| crystal | space group | case | theory | remark | result |
|---|---|---|---|---|---|
| PtHfSi | Imm2 | - | PET-OMAD-S (machine-learned potential) | - | bulk modulus 180 GPa |
| SnIrRhSc | I$\bar{4}$m2 | - | r2SCAN | - | interband contribution to ε$_2$ at 3 eV 16; interband contribution to ε$_2$ at 5 eV 13 |
| lithium tellurite | P$\bar{1}$ | - | HSE06 | - | calculated electronic band gap 4.62 eV |
| NaK$_2$H$_2$Cl | P4/mmm | - | HSE06 | - | calculated electronic band gap 3.42 eV |
| Tb2FeCoC2 | P42/mcm | - | r2SCAN | - | rigidity modulus 67 GPa; Young's modulus (Y) 172 GPa |
| Cu3In | I4/mmm | - | r2SCAN | - | reflection dip wavelength λ$_{dip}$ 540 nm; R at the reflectance dip 53 % |
| CdZn2Se3 | Cc | - | DD-r2SCANH with spin-orbit coupling | - | calculated electronic band gap 2.33 eV |
| Zn$_2$CdS$_3$ | Cc | (010)-oriented surface, 17.6 Å film | SOGGA | doubtful: it includes the strain energy of another functional's geometry | E$_{surf}$ 0.48 J/m2 |
| GaN with an amorphous AlSmO$_3$ overlayer | - | - | r2SCAN with hybrid band edges | a learned potential made the glass; this method failed a lab check: barrier for electrons; 4f levels left out | electron injection barrier 1.91 eV |
| Co$_3$YO$_6$ | C2/m | holes in the valence band | r2SCAN+U with spin–orbit coupling | - | thermopower at room temperature for a doping level of 1e+18 cm⁻³ 757 μV/K; thermopower at room temperature for a doping level of 1e+19 cm⁻³ 558 μV/K; thermopower at room temperature for a doping level of 1e+20 cm⁻³ 360 μV/K; thermopower at room temperature for a doping level of 1e+21 cm⁻³ 164 μV/K |
| LaPt4Ag | P-6m2 | - | optB88-vdW | - | formation enthalpy -0.63 eV atom⁻¹ |
| Na5AuO2(CO3) | Pmm2 | - | HSE06 | - | calculated direct gap E$_g$^dir 3.18 eV; calculated energy gap including spin-orbit interaction 3.01 eV; calculated minimum direct band gap with spin-orbit coupling 3.07 eV |
| CrFe7Al4 | P-3m1 | - | r2SCAN | - | formation enthalpy -0.13 eV atom⁻¹ |
| Cd$_5$ZnSe$_3$Te$_3$ | Pm | - | LDA | doubtful: it includes the strain energy of another functional's geometry | formation enthalpy -0.42 eV atom⁻¹ |
| TlBS3 | P21/c | - | r2SCAN | - | energy above the ground-state hull 8 meV/atom; cohesive energy 3.88 eV atom⁻¹; mass density 4.68 g/cm3; formation energy per atom including spin-orbit coupling -0.421 eV atom⁻¹ |
| silver plumbite | C2/c | electron carriers | r2SCAN with spin–orbit coupling | - | thermopower at 600 K for a doping level of 1e+18 cm⁻³ -517 μV/K; thermopower at 600 K for a doping level of 1e+19 cm⁻³ -321 μV/K; thermopower at 600 K for a doping level of 1e+20 cm⁻³ -144 μV/K; thermopower at 600 K for a doping level of 1e+21 cm⁻³ -65 μV/K |
| Zn$_3$Pt$_2$Hf | P6/mmm | - | r2SCAN | - | EFG V$_{zz}$ (Hf) 39.5 ×10²¹ V/m²; EFG asymmetry parameter η at the Hf site 0.00; modulus of the hafnium nuclear quadrupole coupling e²Qq/h 3221 MHz; highest NQR transition frequency for Hf 690 MHz; EFG V$_{zz}$ (Zn) 7.48 ×10²¹ V/m²; EFG asymmetry parameter η at the Zn site 0.69 |
| La$_2$SiP$_2$S$_2$ | Imma | - | r2SCAN | - | net spin moment 0.00 μ_B/atom |
| barium magnesium orthosilicate | P6$_3$ | - | r2SCAN | - | rigidity modulus 35.6 GPa; Young's modulus (Y) 92.8 GPa; Poisson ratio (ν) 0.30; mass density 4.00 g/cm3; modulus of hydrostatic compression 77.9 GPa; elastic anisotropy (universal index) 0.07 |
| B1 lead telluride | - | - | r2SCAN with spin–orbit coupling | The undoped crystal's own electrons and holes change the coefficient by 10 μV/K or more up to 10¹⁸ per cm³ at 300 K, up to 10¹⁹ at 600 K and up to 10²⁰ at 900 K, and the second set's often at heavier doping and lower temperature too. Those values hang on the gap, and on giving electrons and holes the same relaxation time. r2SCAN usually makes a gap too narrow. HSE06 gives these bands a gap of 0.20 eV | undoped Seebeck coefficient at room temperature in the density-of-states scattering model -85 μV/K; undoped Seebeck coefficient at 600 K in the density-of-states scattering model -88 μV/K; undoped Seebeck coefficient at 900 K in the density-of-states scattering model -72 μV/K |
| BaMgRhIn3 | Pmma | - | r2SCAN | - | bulk modulus 47 GPa |
| FeKP | P4/nmm | (001)-oriented surface | r2SCAN+rVV10 | - | WF 2.44 eV |
| SrSn(010) [Cmcm] deposited on BaMgF$_4$(010) [Cmc2$_1$] | - | - | r2SCAN+rVV10 with HSE06 band edges | this method failed a lab check: a barrier's change between two metals on one substrate | n-SBH 1.02 eV; p-SBH 8.45 eV |
| Hg$_2$Mg$_3$Se$_5$ | I$\bar{4}$m2 | electron carriers | r2SCAN with spin–orbit coupling | - | thermopower at 600 K for a doping level of 1e+18 cm⁻³ -352 μV/K; thermopower at 600 K for a doping level of 1e+19 cm⁻³ -171 μV/K; thermopower at 600 K for a doping level of 1e+20 cm⁻³ -55 μV/K |